Simulation summary

Compound	Symmetry	Functional	Result
magnesium titanium oxide Mg₃Ti₉O₂₀	Cm, no. 8	PBEsol	conventional cell volume 725.1 Å³; number of formula units Z 2; volume per atom 11.33 Å³
antifluorite disodium telluride	-	PBE	unit cell volume 392.4 Å³; number of atoms in the cell 12
Mn-Fe compound MnFe₃	P4/mmm, no. 123	PBE	volume of the conventional unit cell (Z = 1) 45.31 Å³
α-caesium chloride	Pm3̄m, no. 221	MACE-MPA-0 (machine-learned potential)	volume of the conventional unit cell (2 atoms) 74.00 Å³
AsTeI	P2₁/m, no. 11	r2SCAN+D4	cell volume (6 atoms) 200.2 Å³
Hf-Pt-Pd-Cu compound HfPtPdCu	I4̄m2, no. 119	PBEsol	conventional cell volume 120.8 Å³; number of atoms in the cell 8
MgBe₃S₂Te₂	R3m, no. 160	PET-OMAD-S (machine-learned potential)	unit cell volume (hexagonal axes, 24 atoms) 481.9 Å³
titanium zirconium carbide TiZrC₂	P4/mmm, no. 123	PBE	volume of the conventional unit cell (4 atoms) 46.90 Å³
Y-Mn-Pd compound Y₂MnPd₉	P4/mmm, no. 123	r2SCAN	unit cell volume 197.2 Å³; number of formula units Z 1
NaCl-type lithium iodide	-	PBE	unit cell volume 218.0 Å³; number of atoms in the cell 8
holmium cobalt germanide HoCo₂Ge₂	I4/mmm, no. 139	r2SCAN	conventional cell volume (Z = 2) 155.7 Å³; volume per atom 15.57 Å³
strontium nickel arsenide SrNi₂As₂	P4/nmm, no. 129	PBEsol	unit-cell volume (Z = 2) 167.9 Å³
rubidium vanadium telluride RbVTe₃	C222₁, no. 20	HSE06	cell volume 663.4 Å³; number of formula units Z 4
calcium silicide Ca₃Si₂	P4/mbm, no. 127	r2SCAN	volume of the conventional unit cell 263.3 Å³; number of formula units Z 2
iridium silicide Ir₃Si₂	P3̄m1, no. 164	r2SCAN	cell volume (Z = 1) 70.88 Å³
B3P2N	Cmcm	vdW-DF3-opt1	cell volume 317.4 Å³; number of atoms in the cell 24